Calculated properties

formula & space group & case & functional & bulk modulus B0 [GPa] \\
\hline
Ag2 P2 Th1 & P-3m1, no. 164 & - & r2SCAN & 97 \\
ordered LiBa0.5Sr0.25Ca0.25Bi & C2/m, no. 12 & - & HSE06 & 31 \\
Ca2 O3 Sr1 & P-3m1, no. 164 & - & LDA & 120 \\
K1 Li2 P1 S4 & I-42m, no. 121 & - & r2SCAN & 32 \\
Rh2IrPt & P4/mmm & - & r2SCAN & 301 \\
Fe1 Mn1 S2 & P-4m2, no. 115 & - & r2SCAN+rVV10 & 29 \\
Cr1 O6 Pd1 Ti1 & P42nm, no. 102 & - & r2SCAN & 230 \\
Br3 Cs1 Cu1 Fr3 & Amm2, no. 38 & - & PBEsol & 11 \\
Mn1 Pd9 Sn2 & P4/mmm, no. 123 & - & r2SCAN & 164 \\
Ca1 O5 V3 & P21/m, no. 11 & - & r2SCAN+U & 173 \\
trirutile cobalt tantalate & - & - & r2SCAN+U & 207 \\
Ag2 S4 Si1 Sr1 & I222, no. 23 & - & r2SCAN & 51 \\
Ca2Pt4Ga3Ge & P-4m2 & - & r2SCAN & 121 \\
Cu1 Ru1 Sc1 Zr1 & F-43m, no. 216 & - & r2SCAN & 142 \\
Ta3 V2 & I4/mmm, no. 139 & - & PET-OMat-S (machine-learned potential) & 174 \\
Pd1 Ru1 Zr2 & P4/mmm, no. 123 & - & r2SCAN & 168 \\
La1 Mn10 Si2 & C2, no. 5 & - & r2SCAN & 66 \\
B2 N1 Sc2 & R-3m, no. 166 & - & r2SCAN & 200 \\
In1 Ni2 Sc4 Si4 & C2/m, no. 12 & - & r2SCAN & 117 \\
ordered Zr0.5Ti0.5Ir3 & R-3m, no. 166 & 2/2 superlattice & MACE-MPA-0 (machine-learned potential) & 291 \\
Rb2LiInH6 & Fm-3m & - & r2SCAN & 28 \\
ordered ScSe0.8S0.2 & R-3m, no. 166 & - & r2SCAN & 91 \\
Bi2 O1 Pb5 Se1 & P4/mmm, no. 123 & - & MACE-MPA-0 (machine-learned potential) & 45 \\
C4 Si3 Ti1 & P3m1, no. 156 & - & PET-OMat-S (machine-learned potential) & 188 \\